Computed values

Ca-Mg-Ag compound Ca3Mg2Ag [#12], neutral Mg vacancy defect (Vac_Mg) (next to 2 Ag, 8 Ca and 4 Mg), 36 atoms per supercell by r²SCAN -> mean outward shift of the defect site's first shell of neighbours 0.026 Å, largest shift of a host atom 0.183 Å
Fr2NaFeCl6 (francium sodium iron chloride) [#225], Mg-on-Fe substitution (Mg_Fe), 1/4 substitution by HSE06 -> computed widest gap near the Fermi level 2.990 eV, computed gap between filled and empty levels 0.000 eV, net spin moment of the cell 16 μB, largest spin moment on one atom 4.184 μB
Ba4PtTi2O10 (barium platinum titanium oxide) [#64], Ti-on-Pt antisite (Ti_Pt), Δμ at the growth limit of lowest defect ΔHf by r2SCAN with HSE06 band edges -> formation energy with Fermi level in mid gap 0.21 eV
Ni2O8Te3 [#15] by HSE06 -> sizes of the largest moments within atomic spheres (Ni) 1.71 μB